Within r²SCAN+rVV10, LaSe₂Br₂ [P-1] is found to have a ΔE_hull of 91 meV per atom, an E_coh per atom of 4.06 eV atom⁻¹ and a density of 4.69 g/cm^3. Within r²SCAN, HfGa₅AcLa₄SrO₁₈ [P1] (no spin) is found to have a density of 7.64 g/cm^3 and an E_coh per atom of 6.16 eV atom⁻¹.